When K on Ba's site in Ba2Bi2O7 (Imma) (site 4c at 0.25 0.25 0.25) is calculated with DD-RSH-CAM, the (1+/0) defect level above the top of the valence band is 1.13 eV, the donor ionization energy (1+/0) is 1.17 eV, the acceptor ionization energy (0/1-) is 1.40 eV and the (0/1-) defect level below the bottom of the conduction band is 0.90 eV. We ran r2SCAN+SOC on hole transport in CaGe2O5 (Pbam) (remark: The holes are so heavy that they may hop rather than move in bands, which the calculation assumes) and found that its thermoelectric power (TEP) at 300 K with doping of 1e+18 per cubic centimetre is 796 μV/K, its thermoelectric power (TEP) at 300 K with doping of 1e+19 per cubic centimetre is 598 μV/K, its thermoelectric power (TEP) at 300 K with doping of 1e+20 per cubic centimetre is 400 μV/K and its thermoelectric power (TEP) at 300 K with doping of 1e+21 per cubic centimetre is 205 μV/K.